1. Au$_3$Zr$_2$ (#129): GGA-PBEsol unit-cell volume (Z = 2) 187.1 Å³
2. Sn3CuAu2 (R-3c): WC unit cell volume (hexagonal axes) 773.6 Å³, number of formula units Z 6
3. TiCrNaS$_4$ (#8): MACE-MPA-0 (machine-learned potential) volume of the unit cell 291.6 Å³, number of formula units Z 2
4. MgHgS2 (I41/amd): GGA-PBEsol volume of the unit cell 307.4 Å³, number of formula units Z 4
5. Na2BePbP2 (P3m1): GGA-PBEsol cell volume V 129.4 Å³, number of atoms in the cell 6
6. FeSi-type cobalt monosilicide: LDA unit cell volume (8 atoms) 82.42 Å³
7. GaNi$_3$ (#221): GGA-PBEsol conventional cell volume (Z = 1) 44.25 Å³
8. Ag2SiAs2 (I-42d): GGA-PBEsol unit-cell volume 400.7 Å³, number of formula units Z 4
9. PtHg2 (P4/mmm): r²SCAN unit cell volume (Z = 1) 67.02 Å³
10. monazite cerium phosphate: rev-vdW-DF2 unit cell volume (24 atoms) 301.9 Å³
11. Pd$_6$ScTe (#123): HSE volume of the unit cell (8 atoms) 128.9 Å³
12. Li3SbS4 (P-43m): HSE volume of the conventional unit cell (8 atoms) 173.2 Å³